Computed values

When n-type carriers in RbSb$_{2}$ (rubidium antimonide) (C2/m, no. 12) is calculated with HSE06 with spin–orbit coupling, the S (900 K, doping 1e+18 cm⁻³) is -506 μV K⁻¹, the S (900 K, doping 1e+19 cm⁻³) is -474 μV K⁻¹, the S (900 K, doping 1e+20 cm⁻³) is -286 μV K⁻¹ and the S (900 K, doping 1e+21 cm⁻³) is -124 μV K⁻¹.
We ran r2SCAN+rVV10 on amorphous GeSiSe (atomic ratio Ge:Si:Se = 8:34:58) (remark: a learned potential made the glass; this method failed its lab check; its conductivities tend to be low) and found that its AF thermal conductivity at 600 K is 0.180 W/(m·K).
We ran r²SCAN on YNbRh$_{2}$Bi$_{2}$ intermetallic (Pmn2$_{1}$, no. 31) and found that its average Y Bader charge is 1.65 e, its average Nb Bader charge is 1.30 e, its average Rh Bader charge is -1.17 e and its average Bi Bader charge is -0.31 e.
When C$_{14}$H$_{14}$CoN$_{8}$O$_{2}$ (P2$_{1}$/c, no. 14) is calculated with r2SCAN+rVV10 and HSE06, the ε$_{∞}$ is 2.97, the ε$_{0}$ − ε$_{∞}$ is 1.09, the refractive index (RI) is 1.72, the birefringence is 0.327, the normal-incidence reflectance below the band gap is 0.071 and the electronic dipole polarizability is 35.2 Å³ per formula unit.
When a HfN(100) (Fm$\bar{3}$m) contact to Mg$_{2}$Ge(111) (Fm$\bar{3}$m) is calculated with r2SCAN+rVV10 with HSE06 band edges (remark: this method failed a lab check: a barrier's change between two metals on one substrate), the n-type SBH is -0.12 eV and the p-type SBH is 0.54 eV.
We ran r2SCAN+rVV10 on the interface between Pb(111) and NaTaO$_{3}$(001) and found that its interfacial spacing d is 2.61 angstrom.
We ran r2SCAN with HSE06 band edges on interstitial Cu in LaHPo (P-6m2) and found that its zero-phonon energy for electron capture at a centre of charge +2 is 2.05 eV, its Franck–Condon shift for electron capture at charge +2 is 0.23 eV, its mean phonon energy ħω for electron capture at q = +2 is 96 meV, its classical barrier for nonradiative electron capture in the +2 charge state is 3.63 eV, its emission peak energy for radiative electron capture in charge state +2 is 1.82 eV and its photoluminescence linewidth at 300 K for recombination of a conduction-band electron with the defect in charge state +2 is 0.36 eV.
We ran HSE on Al$_{3}$ILi$_{4}$Te$_{6}$ (R3, no. 146) and found that its calculated band gap E$_{g}$ is 3.47 eV.
We ran r²SCAN on BC$_{3}$Y$_{3}$ (Cmcm, no. 63) and found that its spectral reflectance R(λ) at 450 nm is 29 %, its spectral reflectance R(λ) at 550 nm is 30 %, its spectral reflectance R(λ) at 633 nm is 32 % and its spectral reflectance R(λ) at 650 nm is 33 %.
When YInS$_{3}$ (yttrium indium sulfide) (R$\bar{3}$, no. 148) is calculated with r²SCAN, the E$_{hull}$ is 47 meV/atom, the E$_{coh}$ is 4.62 eV per atom and the density is 4.18 g/cm³.
We ran r2SCAN with spin–orbit coupling on H$_{2}$NO$_{3}$RbS (Pbca, no. 61) and found that its spin splitting ΔE$_{VB}$ is 0.00 meV, its valence-band spin-splitting coefficient α is 0.00 eV Å, its SOC-induced conduction-band spin splitting is 0.00 meV and its conduction band spin splitting parameter α$_{c}$ is 0.00 eV Å.
We ran r2SCAN+U+rVV10 on CoRe$_{2}$O$_{8}$·4H$_{2}$O (P$\bar{1}$, no. 2) and found that its shear modulus is 11.4 GPa, its Young modulus is 29.3 GPa, its Poisson's ratio is 0.28, its density is 4.16 g/cm³, its modulus of hydrostatic compression is 19.1 GPa and its universal anisotropy index (5G_V/G$_{R}$ + K$_{V}$/K$_{R}$ − 6) is 2.3. In the lab, Co(ReO4)2(H2O)4 (phase not stated) shows a density of 3.9 g/cm³.
We ran r²SCAN on 4H-BaCrO$_{3}$ (P6$_{3}$/mmc, no. 194) (remark: not the ground state) and found that its electronic density of states near the Fermi level (within about 0.4 eV) is 0.425 states/eV per atom, its spin polarisation in the vicinity of the Fermi level is 100 % and its maximum site-projected spin moment is 2.055 μB.
We ran r2SCAN with HSE06 band edges on the H interstitial in Bi$_{6}$O$_{12}$Se (R$\bar{3}$, no. 148) (in equilibrium with the phases into which the crystal would decompose) (remark: further charges may be stable) and found that its formation energy at the VBM for charge state +1 is -0.96 eV and its formation energy at the VBM for charge state -1 is 1.69 eV.
We ran r2SCANh on ZrSnO$_{3}$ (zirconium tin oxide) (R$\bar{3}$, no. 148) and found that its calculated minimum vertical gap between the valence and conduction bands is 4.05 eV and its density is 4.71 g/cm³.
We ran r2SCAN+rVV10 shifted to the HSE06 gap on BrCl$_{6}$KTc (C2, no. 5) and found that its refractive index along the b axis at 589 nm is 1.84, its refractive index along the c axis at 589 nm is 1.89 and its n(589 nm) for E ⊥ bc is 2.39.
We ran r²SCAN on TmNiC$_{2}$ (thulium nickel carbide) (Amm2, no. 38) and found that its interband ε$_{2}$ at 0.5 eV is 3.3, its interband ε$_{2}$ at 0.75 eV is 5.7, its interband ε$_{2}$ at 1 eV is 5.6, its interband ε$_{2}$ at 1.25 eV is 6.5, its interband ε$_{2}$ at 1.5 eV is 8.6 and its interband ε$_{2}$ at 2 eV is 15.
We ran r2SCAN+rVV10 shifted to the HSE06 gap on spinel MgTe$_{4}$Y$_{2}$ and found that its direct optical absorption coefficient α at λ = 589 nm is 0.61 per μm and its ideal solar cell efficiency η (thickness L = 0.5 μm, direct absorption) is 11.0 %.
When valence-band holes in AgBi$_{2}$ClSe$_{3}$ (P2$_{1}$/m, no. 11) is calculated with r2SCAN with spin–orbit coupling (remark: The undoped crystal's own electrons and holes change the coefficient by 10 μV/K or more up to 10¹⁸ per cm³ at 600 K and up to 10¹⁹ at 900 K, and the second set's often at heavier doping and lower temperature too. Those values hang on the gap, and on giving electrons and holes the same relaxation time. r2SCAN usually makes a gap too narrow. HSE06 gives these bands a gap of 0.81 eV), the peak thermoelectric power factor per relaxation time at 300 K is 34 ×10¹⁰ W/(m K² s), the peak thermoelectric power factor per relaxation time at 600 K is 68 ×10¹⁰ W/(m K² s) and the peak thermoelectric power factor per relaxation time at 900 K is 91 ×10¹⁰ W/(m K² s).
When C$_{6}$H$_{11}$I$_{3}$N$_{2}$ (P$\bar{1}$, no. 2) is calculated with r2SCAN+rVV10, the average atomic basin volume of carbon from Bader analysis is 9.6 Å3, the average atomic basin volume of hydrogen from Bader analysis is 6.4 Å3, the average atomic basin volume of nitrogen from Bader analysis is 11.2 Å3 and the average atomic basin volume of iodine from Bader analysis is 48.4 Å3.
When Hf on top of BAs(001) is calculated with r²SCAN, the γ$_{int}$ is -0.394 J/m².
When Sn3WO6 (P1) is calculated with r²SCAN, the ε$_{∞}$ is 7.13, the frequency of the lowest-lying optic mode at the zone centre is 44 1/cm, the highest Γ-point phonon frequency including LO–TO splitting is 858 1/cm and the average frequency of the IR-active modes is 104 1/cm.
We ran WC on the (001) surface of PdNi intermetallic (C2/m, no. 12) (13.0 Å film) and found that its net magnetization is 0.54 μB/atom.
When Mg$_{2}$AgZn$_{6}$ intermetallic (C2/m, no. 12) is calculated with r²SCAN, the DOS(E$_{F}$) is 0.22 per eV per atom.